DFT results

- Ag3AuIn8 (Ibam): PBEsol unit cell volume 1046 Å³, number of formula units Z 4
- Y2Sc4InN7 (Cm): PET-OMAD-S (machine-learned potential) unit cell volume (28 atoms) 342.9 Å³
- Ga3AlIn2N6 (P31m): r2SCAN unit cell volume 149.9 Å³, number of formula units Z 1
- Ba2Pd4AuP3 (P-4m2): SevenNet-l3i5 (machine-learned potential) unit cell volume 206.5 Å³, number of formula units Z 1
- Hf2TiNb3O9N3 (P2_1): HSE06 unit cell volume (Z = 2) 389.2 Å³
- BaCa2O3 (P1): r2SCAN unit cell volume 1201 Å³, number of formula units Z 12
- HfGeTi2O8 (Pmm2): PET-OMAD-S+D3(BJ) (machine-learned potential) (remark: doubtful: it relaxed to a cell whose proportions differ from the given one's by over 8%) unit cell volume (12 atoms) 123.9 Å³, volume per atom 10.33 Å³
- CdMnCl4 (P2/m): rev-vdW-DF2 unit cell volume 142.6 Å³, number of atoms in the cell 6, volume per atom 23.77 Å³
- Hf2NP (R-3m): PBE unit cell volume (hexagonal axes, Z = 3) 176.4 Å³
- fluorite-type Al2Cu (Fm-3m): PBEsol unit cell volume (12 atoms) 188.1 Å³, volume per atom 15.67 Å³
- BiMg32Nb15O72 (P3): r2SCAN unit cell volume 1297 Å³, number of atoms in the cell 120
- silver aluminum ditelluride (P2_1/c): r2SCAN unit cell volume 481.5 Å³, number of atoms in the cell 16
- NbCoPdSi2 (I-4m2): HSE06 (remark: doubtful) unit cell volume 141.4 Å³, number of formula units Z 2, volume per atom 14.14 Å³
- CuSn2ZnO4 (P4mm): r²SCAN+rVV10 unit cell volume 112.9 Å³, number of formula units Z 1
- ideal β-cristobalite germanium(IV) oxide: r²SCAN+D3(BJ) unit cell volume 503.9 Å³, number of atoms in the cell 24
- SrZn2As2 (Pnma): r2SCAN unit cell volume 439.0 Å³, number of atoms in the cell 20, volume per atom 21.95 Å³